BEEF-vdW run on BaPbNCl (Pmm2) finished: cell volume V = 115.1 Å³, number of formula units Z = 1
AM05 run on RbBaSbCl₆ (P312) finished: cell volume V = 348.0 Å³, number of atoms in the cell = 9